Simulation summary

Na2TlSbF6 (R3) by r²SCAN → principal EFG component V_zz at the Tl site -0.47 ×10²¹ V/m², quadrupole asymmetry parameter for thallium 0.00, principal EFG component V_zz at the Sb site -25.0 ×10²¹ V/m², quadrupole asymmetry parameter for antimony 0.00, magnitude of C_Q(Sb) 328 MHz, highest nuclear quadrupole resonance frequency of antimony 98.4 MHz
Mg4Rh7As6 (Im-3m) by r²SCAN → principal EFG component V_zz at the Mg site 2.66 ×10²¹ V/m², quadrupole asymmetry parameter for magnesium 0.00, magnitude of C_Q(Mg) 12.8 MHz, highest nuclear quadrupole resonance frequency of magnesium 3.84 MHz, principal EFG component V_zz at the As site -1.73 ×10²¹ V/m², quadrupole asymmetry parameter for arsenic 0.00
barium gallium arsenide (Ba₃GaAs₃) (Pnma) by r2SCAN+rVV10 → principal EFG component V_zz at the Ga site -4.78 ×10²¹ V/m², quadrupole asymmetry parameter for gallium 0.45, magnitude of C_Q(Ga) 19.7 MHz, highest nuclear quadrupole resonance frequency of gallium 10.2 MHz
Ge1 K1 Te3 Tl1 (P-1) by r2SCAN+rVV10 → principal EFG component V_zz at the K site -1.38 ×10²¹ V/m², quadrupole asymmetry parameter for potassium 0.89, magnitude of C_Q(K) 2.02 MHz, highest nuclear quadrupole resonance frequency of potassium 1.14 MHz, principal EFG component V_zz at the Tl site -7.69 ×10²¹ V/m², quadrupole asymmetry parameter for thallium 0.37